First-principles data

NiScSi (Pnma) was studied in r²SCAN, where its calculated density equals 4.95 g/cm³, its formation energy with respect to competing phases equals -46 meV per atom, its cohesive energy of the solid equals 5.35 eV/atom and its DOS at the Fermi level equals 0.43 per eV per atom.

Within r²SCAN+rVV10, (La₂O₃)₀.₅₀₅(Ta₂O₅)₀.₂₅₇(Al₂O₃)₀.₁₄₃(HfO₂)₀.₀₉₅ glass (remark: a learned potential made the glass) is found to have a mass density (ρ) of 6.56 g/cm³.

(TiO₂)₀.₆₄(GeO₂)₀.₃₆ glass was studied in r²SCAN+rVV10 (remark: a learned potential made the glass), where its mass density (ρ) equals 3.945 g/cm³, its Young's modulus equals 89.740 GPa, its mean cation coordination number equals 4.895, its avg. bond length equals 1.864 Å and its E_form equals -2.712 eV/atom.

Ni₃ZrHf (Cmc2₁) was studied in r²SCAN, where its calculated density equals 9.871 g/cm³, its ⟨dNN⟩ equals 2.445 Å, its cell parameter a equals 4.937 Å, its cell parameter along the b axis equals 8.508 Å, its c equals 7.142 Å and its average distance between Zr and its 15 nearest neighbours equals 2.964 Å.

Within r²SCAN, KTlLa4O4Te3 (Cmmm) is found to have a calculated density of 6.31 g/cm³ and a cohesive energy of the solid of 5.52 eV/atom.

IrBa₃N₃ (P6₃/m) was studied in r²SCAN, where its calculated density equals 6.72 g/cm³, its formation energy with respect to competing phases equals 52 meV per atom, its cohesive energy of the solid equals 4.56 eV/atom and its DOS at the Fermi level equals 0.30 per eV per atom.

amorphous Al₂O₃-La₂O₃-HfO₂-Lu₂O₃ (molar ratio 27.2:20.8:40:12) was studied in r²SCAN+rVV10 (remark: a learned potential made the glass), where its mass density (ρ) equals 6.726 g/cm³, its Young's modulus equals 116.482 GPa, its mean cation coordination number equals 5.815, its avg. bond length equals 2.176 Å and its E_form equals -3.591 eV/atom.

Within r²SCAN+U, Mg2VO3 (Ibam) is found to have a calculated density of 4.26 g/cm³ and a formation energy with respect to competing phases of 8 meV per atom.